r2SCAN meta-GGA gives Ca₂Pt₃Ga [R-3m] an energy above the ground-state hull of 0.0 meV/atom, an E_coh per atom of 5.06 eV atom⁻¹, a N(EF) of 0.38 per eV per atom, an unrenormalized Sommerfeld coefficient γ0 of 5.34 mJ/(mol K²), a crystal density of 11 g cm⁻³ and a formation energy with SOC of -1.021 eV atom⁻¹.